{"compound": "CaPtAu3", "space_group": "Cmcm", "method": "r2SCAN meta-GGA", "resistivity times mean free path along worst axis [×10⁻¹⁶ Ω m²]": 24.1}
{"compound": "RaSrBiFeO6", "space_group": "F-43m", "method": "HSE06 hybrid DFT", "sizes of the largest moments within atomic spheres (Fe) [μB]": 3.99}
{"compound": "Ru2Nb2C3", "space_group": "C2/m", "method": "OFR2", "density of states within about 0.2 eV of the Fermi level [states/eV per atom]": 0.374}
{"compound": "MnRhPtAu", "space_group": "Pmmm", "method": "DFT (PBEsol)", "volume [Å³ per atom]": 15}
{"compound": "Ba3PtO4", "space_group": "I4/mmm", "method": "r2SCAN meta-GGA", "lowest optical phonon at the zone centre (negative if imaginary) [cm⁻¹]": 22.54}
{"compound": "beryllium telluride (110) on top of strontium titanate (110)", "method": "r²SCAN+rVV10", "work of separation [J/m²]": 1.50, "shortest distance across [Å]": 1.56, "interface dipole [eV]": 1.44}
{"compound": "AlBiS", "space_group": "Cmc21", "system": "-1% biaxial strain in the (001) plane", "method": "SOGGA", "remark": "doubtful", "energy relative to the unstrained cell [meV/atom]": 1.465}
{"compound": "Bi3O2S3", "space_group": "I4/mmm", "method": "HSE06+SOC", "undoped Seebeck coefficient (300 K) [μV/K]": -466, "undoped Seebeck coefficient (600 K) [μV/K]": -243, "undoped Seebeck coefficient (900 K) [μV/K]": -165}
{"compound": "Li3CmBi2", "space_group": "P-3m1", "method": "r2SCAN meta-GGA", "interband onset [eV]": 0.78, "sunlight absorbed by an opaque piece [%]": 58, "daylight through a 10 nm film [%]": 30, "width of hyperbolic range [eV]": 0.00, "mean interband ε2 from 800 to 2500 nm": 6.1}
{"compound": "ordered Mg0.5Cd0.5O", "space_group": "Pmmn", "method": "revTPSS", "calculated smallest direct gap [eV]": 1.614}
{"compound": "Ti3Al", "space_group": "P63/mmc", "method": "r2SCAN meta-GGA", "resistivity rise at 300 K [% per K]": 0.39, "resistivity at 77 K [μΩ cm]": 5.5, "resistivity of 8nm wire along best of three axes at 300 K [μΩ cm]": 39, "current weighted mean free path at 300 K [nm]": 6.0, "Drude lifetime at 300 K [fs]": 19, "electronic thermal conductivity by Wiedemann Franz at 300 K [W/(m K)]": 14}
{"compound": "Hf2ZrSi", "space_group": "Cmcm", "method": "r2SCAN meta-GGA", "nearest neighbours (Hf–Si) [Å]": 2.72, "nearest neighbours (Zr–Si) [Å]": 2.81}
{"compound": "Ti5IrGa2", "space_group": "I4/mmm", "system": "(100) surface, 11.3 Å film", "method": "MACE-MPA-0 (machine-learned potential)", "surface energy [J/m²]": 1.7}
{"compound": "YSe2", "space_group": "P4/nmm", "method": "r2SCAN meta-GGA", "states at the Fermi level [per eV per atom]": 0.13}
{"compound": "RaAc2PtO5", "space_group": "P4/mbm", "method": "r2SCAN meta-GGA", "mean electron mass [electron masses]": 0.76}
{"compound": "Ca2NiCu4Ga3", "space_group": "P-4m2", "method": "r2SCAN meta-GGA", "resistivity times mean free path along worst axis [×10⁻¹⁶ Ω m²]": 19.0}
{"compound": "BaRu2Al9", "space_group": "P6/mmm", "method": "r2SCAN meta-GGA", "elastic constant (C11) [GPa]": 135, "elastic constant (C12) [GPa]": 81.1, "elastic constant (C13) [GPa]": 51.8, "elastic constant (C33) [GPa]": 124, "elastic constant (C44) [GPa]": 66.6}
{"compound": "BaMn3(CO3)4", "space_group": "R32", "method": "r²SCAN+U", "hole mass (in the ab plane) [m_e]": 5.5, "hole mass (along c) [m_e]": 5.7}
{"compound": "PdCu4In", "space_group": "F-43m", "method": "HSE12", "density of states within about 0.4 eV of the Fermi level [states/eV per atom]": 0.230}
{"compound": "Bi2NiZrO6", "space_group": "P21/c", "method": "r²SCAN+U", "mean spins with what they induce (Ni) [μB]": 2}
{"compound": "MgMnRh2", "space_group": "P4/mmm", "method": "r2SCAN meta-GGA", "mean Bader charge (Mg) [e]": 1.58, "mean Bader charge (Mn) [e]": 0.82, "mean Bader charge (Rh) [e]": -1.20}
{"compound": "Sr2AgSn3", "space_group": "Fmmm", "method": "r2SCAN meta-GGA", "states at Fermi level with spin-orbit coupling [per eV per atom]": 0.24}
{"compound": "AsS2", "space_group": "P-1", "system": "p-type transport", "method": "HSE06+SOC", "Seebeck coefficient at 300 K (doping 1e+18 per cm³) [μV/K]": 628, "Seebeck coefficient at 300 K (doping 1e+19 per cm³) [μV/K]": 430, "Seebeck coefficient at 300 K (doping 1e+20 per cm³) [μV/K]": 234, "Seebeck coefficient at 300 K (doping 1e+21 per cm³) [μV/K]": 74}
{"compound": "C5FeO5", "space_group": "C2/c", "system": "P = 2 GPa", "method": "optB86b-vdW", "calculated smallest direct gap [eV]": 3.547}
{"compound": "(100) normal spinel MgGa2O4 surface", "system": "half a layer of Mg termination above 2 O", "method": "r2SCAN meta-GGA", "mean surface energy [J/m²]": 1.28, "filled surface states above valence top [eV]": 0.35, "empty surface states below conduction bottom [eV]": 0.29, "mean tensile surface stress averaged over directions [N/m]": 2.0}
{"compound": "CoPd4In3", "space_group": "P2/m", "system": "(001) in-plane biaxial strain of +0.8%", "method": "r2SCAN meta-GGA", "density of states within about 0.4 eV of the Fermi level [states/eV per atom]": 0.383, "largest spin moment on one atom [μB]": 1.954, "energy relative to the unstrained cell [meV/atom]": 1.029, "mean in-plane stress, positive in tension [GPa]": 1.251}
{"compound": "Hf6FeRh5", "space_group": "Cmmm", "method": "r2SCAN meta-GGA", "net moment [μB per atom]": 0.0}
{"compound": "(30-32) DyAuIn surface", "space_group": "P-62m", "method": "r2SCAN meta-GGA", "work function [eV]": 3.8}
{"compound": "Sr4Hf3ZrO12", "space_group": "P-1", "system": "holes", "method": "HSE06+SOC", "Seebeck coefficient at 300 K (doping 1e+18 per cm³) [μV/K]": 798, "Seebeck coefficient at 300 K (doping 1e+19 per cm³) [μV/K]": 600, "Seebeck coefficient at 300 K (doping 1e+20 per cm³) [μV/K]": 402, "Seebeck coefficient at 300 K (doping 1e+21 per cm³) [μV/K]": 208}
{"compound": "ZrMoSi4C6", "space_group": "Pmm2", "system": "Hf_Zr center, on 1 of 4 sublattice sites", "method": "PET-OMAD-S (machine-learned potential)", "substitution energy [eV]": -0.1}
{"compound": "Sr2BN2Cl", "space_group": "Pnma", "system": "T = 300 K", "method": "r2SCAN meta-GGA", "cubic forces at classical thermal displacements percent of harmonic": 17, "four phonon percent of heat carrying phonons scattering": 16, "tunnelling percent of conductivity": 10}
{"compound": "BaPd4CuSb2", "space_group": "R-3m", "method": "r2SCAN meta-GGA", "resistivity times mean free path along worst axis [×10⁻¹⁶ Ω m²]": 111}